Calculated properties

formula & space group & functional & result \\
\hline
monoclinic Ag₅MnBr₁₂ & C2/m & r²SCAN+rVV10 & site moments (Mn) 3.88 μB \\
orthorhombic Ba₈Mg₂In & Immm & r²SCAN & site moments (Mg) 0.12 μB; site moments (In) -0.04 μB \\
monoclinic Sc₄RuIn & C2/c & r²SCAN & site moments (Ru) -0.09 μB \\
LaYMgZn & P4mm & r²SCAN & site moments (La) 0.10 μB \\
orthorhombic Cr₂FeIr & Pmmm & r²SCAN & site moments (Fe) 3.01 μB; site moments (Ir) 0.25 μB \\
rhombohedral RbUSeS & R3m & r²SCAN+rVV10 & site moments (U) 2.58 μB; site moments (Se) -0.04 μB \\
orthorhombic Cs₂CuBr₂Cl₂ & Cmce & r²SCAN+U+rVV10 & site moments (Cu) 0.54 μB; site moments (Br) 0.09 μB; site moments (Cl) 0.08 μB \\
triclinic AgBi₆O₄(AsO₄)₄ & P1̄ & r²SCAN & site moments (Ag) 0.46 μB \\